Calculated properties

Ta2Ca3O8 (R-3m) by HSE06 → theoretical band gap E_g 5.69 eV
CsRe(H3PO4)(HPO4)2 (P-1) by r2SCAN shifted to the HSE06 gap → photon energy at which the direct absorption coefficient reaches 1 μm⁻¹ 3.34 eV, theoretical absorption edge offset above E_g 0.00 eV, photon energy at which the direct absorption coefficient reaches 10 μm⁻¹ 3.34 eV, direct contribution to the absorption coefficient at 589 nm 0.00 per μm, ideal PCE at 0.5 μm absorber thickness (direct transitions only) 0.5 %
SnAu2Sc2 (P4/mbm) by r²SCAN → width of the photon-energy interval showing hyperbolic behaviour 0.07 eV, C* value in CIELAB colour space 0.9, L* value 81, a* value 0.00, b* component in CIE L*a*b* color space 1, lowest plasma energy ħω_p over all polarisations 2.73 eV
Al6RuNi5 (Cmmm) by r²SCAN → optical absorption per unit volume of a small spherical particle in water between 400 and 700 nm 22 μm²/μm³, optical absorption per unit volume of a small spherical particle in water between 700 and 1350 nm 7.8 μm²/μm³
pyroxmangite (manganese metasilicate), (01-1)-oriented surface, top layer O (out of MnSiO4), then Mn, O, MnSiO3 (out of MnSiO4), O, MnSi, MnO2, 2 O, MnSi2O2, O, MnO3 and MnSi2, from the bulk band edges by HSE06 → surface EA 2.64 eV
Sr5Mo2N7 (P-1) by MPB, on r2SCAN with the gap of HSE06 → shortest wavelength with anomalous dispersion in a waveguide 846 nm
C18H14ClNO2 (P21) by r2SCAN+rVV10 → theoretical smallest direct band-gap energy E_g,dir 3.14 eV
MoMnTeO6 (P21212) by r2SCAN+U+rVV10 → site-averaged Mn spin moment (incl. induced contributions) 5 μB
SnAuBa (P63/mmc), (11-20)-plane biaxial strain: +0.75% by HSEsol (remark: without LO-TO splitting) → highest Γ-point phonon frequency 157 cm⁻¹
TlCrP2O8 (R-3) by r2SCAN+U → J_s 0.079 T, spin polarisation P(E_F) 77 %
chalcopyrite-type BeSiP2, point defect Fe_Be, in the growth regime where the defect forms most readily by r2SCAN with HSE06 band edges → energy of defect formation with the Fermi level at the gap centre 1.09 eV
Ca2Au2Bi (Cmmm) by r2SCAN+rVV10 → ω_p 4.91 eV, root mean square (RMS) electron velocity on the Fermi surface 9.84 ×10⁵ m/s, electrical resistivity times electron MFP 21.5 ×10⁻¹⁶ Ω m², minimum plasma energy ħω_p 3.82 eV, largest principal plasma frequency 6.36 eV, ρλ product along the best axis 14.3 ×10⁻¹⁶ Ω m²
ordered Sr0.5Ca0.5CrO4 (I-4m2), free carriers (electrons) by r2SCAN with spin–orbit coupling → Seebeck coefficient (1e+18 cm⁻³ doping, 600 K) -634 μV/K, Seebeck coefficient (1e+19 cm⁻³ doping, 600 K) -437 μV/K, Seebeck coefficient (1e+20 cm⁻³ doping, 600 K) -244 μV/K, Seebeck coefficient (1e+21 cm⁻³ doping, 600 K) -89 μV/K
PtNb2Se4S2 (C2/m) by r2SCAN+rVV10 → C46 -1.6 GPa
ordered PbS0.5Se0.5 (R-3m) by r²SCAN → minimum optical phonon frequency ω_min at the Γ point (imaginary modes negative) 31.91 cm⁻¹
lithium aluminum selenide (LiAlSe2) (Pna21), temperature: 300, mass of: Al, mass: 114.8 by Boltzmann equation in r2SCAN, with Al's mass set to 114.8 → r2SCAN Boltzmann-transport lattice thermal conductivity κ_lat at 300 K, averaged over x, y and z, with the mass of one element artificially changed 7.44 W/mK, phonon thermal conductivity κ_ph in the highest-κ direction at 300 K, from the Boltzmann equation with r2SCAN and a modified mass for one element 8.11 W/mK, r2SCAN BTE phonon thermal conductivity κ_ph in the direction of poorest heat conduction at 300 K, with one element assigned a different mass 7.03 W/mK, ratio of κ_ph along the most conductive direction to that along the least conductive at 300 K with one element assigned a different mass (Boltzmann transport, r²SCAN meta-GGA) 1.15, orientationally averaged lattice thermal conductivity κ_l at 300 K with monoisotopic elements and mass substitution on one species (Peierls–Boltzmann equation, r2SCAN) 7.62 W/mK, average phonon linewidth-to-frequency ratio at 300 K from the r2SCAN Boltzmann transport equation with the mass of one element modified 1.06 %
Ni2Co3La (P6/mmm) by r2SCAN with spin–orbit coupling → magnetocrystalline anisotropy constant 2.32 MJ/m³, magnetic anisotropy energy (MAE) 0.41 meV per magnetic atom, magnetic anisotropy field H_K 8.4 T, magnetic hardness parameter √(K/(μ₀M_s²)) 2.47, upper bound on (BH)_max 95 kJ/m³, spin magnetization 0.69 T
PdAcNaO3 (Immm) by r²SCAN → effective electron mass in the a direction 0.18 m0, conduction-band effective mass along c 7.2 m0, b-axis electron effective mass 8.1 m0
Nb4Fe7Sn (P-3m1) by GGA-PBEsol (remark: the magnetic order is undecided) → maximum local magnetic moment 1.48 μB, J_s 0.40 T, magnitude of the spin polarization at the Fermi level 16 %, magnetic energy difference ΔE = E_other − E_FM (lowest-energy other order) -6 meV per magnetic atom
Al3Ti4Y2N3 (C2/c) by r²SCAN → number of electrons in occupied 2p states per N atom 4.1, occupied N 2p band center relative to the Fermi level -5.01 eV
BiY3Tl4S8 (R-3m) by r2SCAN+rVV10 → m_e* in the ab plane 0.43 m0, conduction-band effective mass along c 0.34 m0
manganese tetraboride (MnB4) (Pnnm), (100)-oriented surface, top layer a half layer of Mn, then B by r²SCAN → surface energy 3.13 J/m²
Ni3MgLi3O8 (P1) by r2SCAN+U → hole effective mass m_h* at 17° from [001] 1.2 m0, hole eff. mass (19° from [110]) 2.5 m0, m*_h (∥ [1−10]) 20 m0
AuPd3Ca2 (R-3m) by r2SCAN, from the Fermi surface → average Drude plasma frequency 4.26 eV
Na2CeThSe4 (P2/m) by r2SCAN+rVV10 → magnitude of the Ce spin magnetic moment with spin-orbit coupling 1.11 μB
Ag2EuBaSe2F2 (P4mm) by r²SCAN → magnetic moment 0.88 μB per atom
Zn3V4P6O24 (P-1) by r2SCAN+U → ΔE_hull 0.0 meV/atom, theoretical density 3.95 g/cm^3
Ir2YLaGe4 (Immm) by r²SCAN → interband ε_2 at 0.5 eV 50, interband ε_2 at 0.75 eV 31, interband ε_2 at 1 eV 25, interband ε_2 at 1.25 eV 18, interband ε_2 at 1.5 eV 15, interband ε_2 at 2 eV 13
Cu7O20Te2S2 (P-1) by r²SCAN → theoretical band gap E_g 0.00 eV
TlCs4I5 (I4) by r2SCAN+rVV10 → ΔE_hull 49 meV/atom, crystal binding energy relative to isolated atoms 2.81 eV per atom, theoretical density 4.26 g/cm^3, formation energy per atom including spin-orbit coupling -1.510 eV per atom
TaCoAl5 (P4/mmm) by r²SCAN → theoretical density 5.882 g/cm^3, mean distance to the closest neighbouring atom 2.515 Å, unit-cell edge length a 4.037 Å, length of lattice vector c 6.492 Å, ⟨d⟩ from the Ta site to its 12 NNs 2.823 Å
AuSrF4 (I4/mcm) by r²SCAN → bulk modulus B 69 GPa